Simulation summary

## Ag2Ti2P2S11 (Pnma)
r2SCAN+rVV10 results
conventional cell volume (68 atoms): 1397 Å³

## K3AgTe5 (Amm2)
r2SCAN+rVV10 results
conventional cell volume: 651.4 Å³
number of atoms in the cell: 18
volume per atom: 36.19 Å³

## HfFeSi (P4/nmm)
GGA-PBEsol results
unit cell volume (Z = 2): 87.41 Å³

## Be4TeSe3 (R3m)
r2SCAN+rVV10 results
unit cell volume (hexagonal axes): 440.9 Å³
number of formula units Z: 3

## SrCaPb (Pnma)
GGA-PBEsol results
volume of the conventional unit cell (12 atoms): 415.1 Å³

## InGeIBr4 (C2/m)
r2SCAN+rVV10 results
unit-cell volume: 1058 Å³
number of atoms in the cell: 28

## LuAuP (P6_3/mmc)
r²SCAN results
cell volume (Z = 4): 234.6 Å³
volume per atom: 19.55 Å³

## Sc2Pt9Sb (P4/mmm)
r²SCAN results
volume of the conventional unit cell (12 atoms): 192.4 Å³
volume per atom: 16.03 Å³